Computed values

DFT (r2SCAN) run on AgAl3As2Te2 (P-4m2) finished: unit cell volume (8 atoms) = 212.4 Å³
HSE06+D3(BJ) run on Pt₃Se₄Te₂ (No. 156) finished: unit cell volume = 182.3 Å³, number of atoms in the cell = 9
r²SCAN+rVV10 run on O₅SiSnZn (No. 2) finished: unit cell volume = 988.8 Å³, number of formula units Z = 10, volume per atom = 12.36 Å³
hybrid DFT (HSE06) run on Ag₂In₂SbSn (No. 99) finished: unit cell volume = 146.3 Å³, number of atoms in the cell = 6
DFT (LDA) run on thiogallate-type Al₂CdSe₄ finished: unit cell volume (Z = 2) = 343.3 Å³
SOGGA run on Ag₃Bi₈CuPt₄ (No. 164) finished: unit cell volume (Z = 1) = 368.3 Å³, volume per atom = 23.02 Å³
r²SCAN+rVV10 run on AlGaTe₃ (No. 36) finished: unit cell volume (20 atoms) = 586.5 Å³, volume per atom = 29.33 Å³
DFT (PBEsol) run on ScGeNO2 (I212121) finished: unit cell volume = 203.8 Å³, number of atoms in the cell = 20
PET-OMAD-S (machine-learned potential) run on In₆NSb₅ (No. 25) finished: unit cell volume = 366.4 Å³, number of formula units Z = 1, volume per atom = 30.53 Å³
DFT (LDA) run on Ta4Mo3Ir (Pmmm) finished: unit cell volume (Z = 1) = 127.6 Å³, volume per atom = 15.95 Å³
DFT (PBEsol) run on RbGaGeBrCl5 (P1) finished: unit cell volume (9 atoms) = 272.9 Å³
PET-OMat-S (machine-learned potential) run on CoPtSi₂ (No. 26) finished: unit cell volume = 107.6 Å³, number of formula units Z = 2